At the DFT (r2SCAN) level, the (111) surface of Sc3P (space group Pnma) shows a surface energy of 1.46 J/m2.

According to DFT (r2SCAN), NiP (space group Cmc2₁) has a mean interband ε2 from 800 to 2500 nm of 43.

According to mBEEF, Ba₂ZnAsBi (space group P2₁/m) ((010) plane strained biaxially by -3%, remaining dimensions unchanged) has a calculated band gap of 0.46 eV.

At the DFT (r2SCAN) level, HfPdAu (space group Cmmm) shows a wavelength (dip in reflectance) of 700 nm and a reflectance (dip in reflectance) of 34 %.